Computed values

When Ag1 Ca1 La1 Sb2 in Cmc21 is calculated with r²SCAN, the magnetic moment per formula unit is 0.00 μB. When CaWO4 in I41/a is calculated with GGA-PBEsol, the magnetic moment per formula unit is 0.00 μB. We ran r2SCAN+U on Mn2 O6 Sb1 Sc1 in C2/c and found that its magnetic moment per formula unit is 0.00 μB. When Fe2 O1 S1 in R3m is calculated with GGA-PBEsol, the magnetic moment per formula unit is 0.00 μB. We ran HSE on Ge1 O6 Th1 Ti1 in P312 and found that its magnetic moment per formula unit is 0.00 μB. We ran r²SCAN on P1 Sb1 Sr2 Zn1 in P-6m2 and found that its magnetic moment per formula unit is 0.00 μB. When Sb3 Sc5 in P63/mcm is calculated with r²SCAN, the magnetic moment per formula unit is 1.32 μB. We ran r²SCAN on BaSn4AsTe4 in R-3m and found that its magnetic moment per formula unit is 0.00 μB. We ran r2SCAN+rVV10 on Cd5 Cs4 Mg1 S6 Te2 in P21 and found that its magnetic moment per formula unit is 0.00 μB. When Ti2Cu3Ga in P4/mmm is calculated with HSE (remark: another spin order may be lower), the magnetic moment per formula unit is 1.81 μB. We ran r²SCAN on Ga5 Sc2 Sn1 in P4/mmm and found that its magnetic moment per formula unit is 0.00 μB. When Li2 P2 Si1 in I-42d is calculated with HSE, the magnetic moment per formula unit is 0.00 μB. We ran r²SCAN on Be2 Ni1 Ru1 in Fm-3m and found that its magnetic moment per formula unit is 0.00 μB. We ran r²SCAN on Na1 O4 Tc1 in Cmcm and found that its magnetic moment per formula unit is 0.00 μB. We ran r²SCAN on CuSi2P2 in I41/amd and found that its magnetic moment per formula unit is 0.00 μB. When Cu3 O6 Sb1 Zn2 in C2/m is calculated with HSE, the magnetic moment per formula unit is 0.00 μB.